Calculated properties

compound; space group; theory; shear modulus [GPa]; Young's modulus of elasticity [GPa]; negative ratio of transverse to axial strain; density ρ [g/cm^3]; bulk modulus [GPa]; A^U
Ca4Bi6O13; Amm2; DFT (r2SCAN); 29.1; 75.7; 0.30; 7.18; 62.3; 0.87
BaLiGe2; Pnma, #62; DFT (r2SCAN); 27.1; 66.0; 0.22; 4.68; 38.5; 0.62